Computed values

Within r²SCAN, Na3Ra (P63/mmc) is found to have a cell volume (8 atoms) of 393.8 Å³.
PbGe₂SnTe₅ (P3m1, No. 156) was studied in vdW-DF, where its unit-cell volume (Z = 1) equals 318.0 Å³ and its volume per atom equals 35.33 Å³.
BaTi6O13 (P-1) was studied in r²SCAN+U, where its unit cell volume equals 462.0 Å³, its number of formula units Z equals 2 and its volume per atom equals 11.55 Å³.
GeBi2Te4 (I-4m2) was studied in GGA-PBE, where its unit cell volume equals 478.7 Å³ and its number of atoms in the cell equals 14.
Y₈GeP₃Te₄ (R3̄m, No. 166) was studied in r²SCAN+rVV10, where its volume of the unit cell (hexagonal axes, 48 atoms) equals 1251 Å³ and its volume per atom equals 26.07 Å³.
Sn₂GeSiO₈ (P2, No. 3) was studied in r²SCAN, where its conventional cell volume equals 120.3 Å³ and its number of formula units Z equals 1.
Within r²SCAN+D3(BJ), Cu₂V₂O₇ (Fdd2, No. 43) (remark: not the ground state) is found to have a cell volume of 1107 Å³, a number of atoms in the cell of 88 and a volume per atom of 12.58 Å³.
Ni₄MnAl₃ (Im3̄m, No. 229) was studied in SevenNet-l3i5 (machine-learned potential) (remark: not the ground state), where its cell volume (Z = 2) equals 192.1 Å³ and its volume per atom equals 12.01 Å³.